Calculated properties

[r²SCAN] SrCaSnN (space group Cmcm): unit cell volume = 380.6 Å³, number of atoms in the cell = 16
[r2SCAN+rVV10] monoclinic Y(CN2)I (space group P21/m, #11): unit cell volume (10 atoms) = 191.5 Å³
[r²SCAN] tetragonal Cr2Ru5SiB2 (space group P4/mbm, #127): unit cell volume = 238.0 Å³, number of formula units Z = 2
[PBEsol] rhombohedral NiMn (space group R-3m, #166): unit cell volume (hexagonal axes, Z = 6) = 123.9 Å³
[r²SCAN] trigonal MnNi3Al2 (space group P-3m1, #164): unit cell volume = 142.7 Å³, number of atoms in the cell = 12
[r2SCAN+D3(BJ)] orthorhombic ordered Ge0.5Si0.5O2 (space group Cmmm, #65): unit cell volume (12 atoms) = 101.6 Å³, volume per atom = 8.465 Å³
[WC] PbSnSTe (space group R3m): unit cell volume (hexagonal axes, Z = 3) = 345.5 Å³, volume per atom = 28.79 Å³
[PBEsol] TaW2Ti (space group Imm2): unit cell volume = 129.2 Å³, number of formula units Z = 2
[r²SCAN] monoclinic CoRh2Ge4 (space group C2/m, #12): unit cell volume = 224.7 Å³, number of formula units Z = 2, volume per atom = 16.05 Å³
[r²SCAN] tetragonal RbNa2NbO4 (space group I-42m, #121): unit cell volume (Z = 2) = 268.0 Å³
[PBE+U] tetragonal Ag6MnO4 (space group P42/nmc, #137): unit cell volume (22 atoms) = 345.8 Å³
[PET-OMAD-S (machine-learned potential)] trigonal ordered Ba0.5Sr0.5HgSb (space group P-3m1, #164): unit cell volume = 184.8 Å³, number of atoms in the cell = 6
[PET-MAD-S 1.6+D3(BJ) (machine-learned potential)] tetragonal Mg2SnS4 (space group I-42m, #121): unit cell volume (14 atoms) = 346.3 Å³
[r²SCAN] rhombohedral YLuC3N6 (space group R3, #146): unit cell volume (hexagonal axes) = 517.6 Å³, number of atoms in the cell = 33
[r²SCAN] trigonal BNTe3 (space group P321, #150): unit cell volume (Z = 3) = 389.5 Å³
[PBE+U] Co2SiO4 (space group Pnma): unit cell volume (28 atoms) = 307.7 Å³